Computed values

monoclinic HfO2 (P21/c), C on O's site next to Ta on Hf's site by DFT-r2SCAN (remark: C_O–Ta_Hf(+7) may not be converged; the host may rearrange around C_O(+6); C_O(+6) may not be converged) -> binding energy (C_O^•••••• + Ta_Hf^• -> (C_O-Ta_Hf)^•••••••, positive if bound) -1.98 eV
orthorhombic CaSnSeS (No. 25) by r2SCAN+rVV10 -> electron density-of-states effective mass 0.40 m_0, CB effective density of states at 300 K 6.4e+18 cm⁻³, energy difference between the first and second conduction bands 0.22 eV, hole mass 0.064 m_0, density of states effective mass of holes 0.061 m_0, 300 K effective density of valence-band states NV 3.8e+17 cm⁻³
cubic tin(IV) sulfide (No. 227), H_i, defect formation energy minimized over growth conditions by r2SCAN with HSE06 band edges -> formation energy for EF in the middle of the band gap 0.51 eV
monoclinic TaNbO5 (No. 9) by DFT-r2SCAN -> Frohlich constant for electrons 2.54, binding energy of the electron polaron 213 meV, electron effective mass including polaronic renormalisation 2.0 m_0, Fröhlich polaron coupling constant for holes 3.75, polaron binding energy Ep (holes) 327 meV, polaron mass for holes 6.8 m_0